compound; space group; method; remark; magnetic moment [μB per formula unit]
PrRu4P12; Im-3; r2SCAN+D4; 4f moments left out; 0.00
TiCo5; P4/mmm; r2SCAN meta-GGA; -; 6.64
MgCd₃S₄; Pm3̄m; r2SCAN+rVV10; -; 0.00
Ni₁₆TiSi₁₅O₄₈; P1; r2SCAN+U; -; 0.00
Li₄MgNiSn₂; Pmm2; r2SCAN meta-GGA; -; 0.00
SCl₃F₃; I4̄; r2SCAN+D4; -; 0.00
Ge₄Se; Cmcm; r2SCAN+rVV10; -; 0.00
TiFe; Pm3̄m; r2SCAN meta-GGA; -; 0.00